First-principles data

SrAgP (space group P-6m2) | DFT-PBEsol | product of resistivity and electron mean free path, averaged over directions 64.89 10⁻¹⁶ Ω m² | resistivity–mean free path product in the basal plane 61.99 10⁻¹⁶ Ω m² | (ρλ)_c 71.58 10⁻¹⁶ Ω m² | Poisson's ratio (Voigt–Reuss–Hill average) 0.265 | vL (polycrystal) 4.503 km/s | vt (polycrystal) 2.546 km/s